r²SCAN+rVV10 gives CuAu-type InGaP2 a lowest optical phonon frequency ω_opt(Γ) of 83 cm⁻¹ and a maximum zone-center phonon frequency with LO-TO splitting of 371 cm⁻¹.
r²SCAN+rVV10 gives CuAuI2 (space group Cccm) a lowest optical phonon frequency ω_opt(Γ) of 16 cm⁻¹ and a maximum zone-center phonon frequency with LO-TO splitting of 209 cm⁻¹.
r²SCAN+rVV10 predicts that Na3AuSe2 (space group R-3c) has a lowest optical phonon frequency ω_opt(Γ) of 50 cm⁻¹ and a maximum zone-center phonon frequency with LO-TO splitting of 262 cm⁻¹.
r2SCAN gives BaZr(BO3)2 (space group R-3) a lowest optical phonon frequency ω_opt(Γ) of 75 cm⁻¹ and a highest zone-centre vibrational wavenumber excluding the longitudinal-optical (LO) shift of 1254 cm⁻¹.
r²SCAN+rVV10 predicts that thallium bismuth disulfide (space group R-3m) has a lowest optical phonon frequency ω_opt(Γ) of 42 cm⁻¹ and a maximum zone-center phonon frequency with LO-TO splitting of 246 cm⁻¹.
r²SCAN+rVV10 predicts that RhTeCl (space group C2/m) has a lowest optical phonon frequency ω_opt(Γ) of 84 cm⁻¹ and a maximum zone-center phonon frequency with LO-TO splitting of 258 cm⁻¹.
r²SCAN+D4 gives Ho(IO3)3 (space group R-3) a lowest optical phonon frequency ω_opt(Γ) of 57 cm⁻¹, a maximum zone-center phonon frequency with LO-TO splitting of 862 cm⁻¹ and a lowest principal value of static ε_r of 6.56.
PBEsol predicts that Ni3Si8 (space group Pm-3m) has a lowest optical phonon frequency ω_opt(Γ) of 49 cm⁻¹, a highest zone-centre vibrational wavenumber excluding the longitudinal-optical (LO) shift of 408 cm⁻¹ and a phonon ω_rms of 268 cm⁻¹.
r²SCAN+rVV10 gives NaGeSbTe3 (space group P3m1) a lowest optical phonon frequency ω_opt(Γ) of 52 cm⁻¹ and a maximum zone-center phonon frequency with LO-TO splitting of 186 cm⁻¹.
r²SCAN+rVV10 gives disodium hexafluorotitanate (space group P321) a lowest optical phonon frequency ω_opt(Γ) of 48 cm⁻¹ and a maximum zone-center phonon frequency with LO-TO splitting of 684 cm⁻¹.
r²SCAN+rVV10 predicts that Rb3TaO4 (space group Cm) has a lowest optical phonon frequency ω_opt(Γ) of -27 cm⁻¹ and a maximum zone-center phonon frequency with LO-TO splitting of 854 cm⁻¹.
r²SCAN+rVV10 predicts that CsCuZrSe3 (space group Cmcm) has a lowest optical phonon frequency ω_opt(Γ) of 32 cm⁻¹, a maximum zone-center phonon frequency with LO-TO splitting of 248 cm⁻¹ and a mean wavenumber of the polar vibrational modes of 39 cm⁻¹.
r²SCAN+rVV10 gives Si2O3ClF (space group P3) a lowest optical phonon frequency ω_opt(Γ) of 13 cm⁻¹ and a maximum zone-center phonon frequency with LO-TO splitting of 1216 cm⁻¹.
r²SCAN+rVV10 gives low leucite (KAlSi2O6) a lowest optical phonon frequency ω_opt(Γ) of 28 cm⁻¹ and a maximum zone-center phonon frequency with LO-TO splitting of 1160 cm⁻¹.
r²SCAN+rVV10 predicts that RbHgScSe3 (space group Cmcm) has a lowest optical phonon frequency ω_opt(Γ) of 32 cm⁻¹ and a maximum zone-center phonon frequency with LO-TO splitting of 262 cm⁻¹.
r²SCAN+rVV10 gives SnBr2 (space group Pnma) a lowest optical phonon frequency ω_opt(Γ) of 17 cm⁻¹, a maximum zone-center phonon frequency with LO-TO splitting of 184 cm⁻¹ and a mean wavenumber of the polar vibrational modes of 44 cm⁻¹.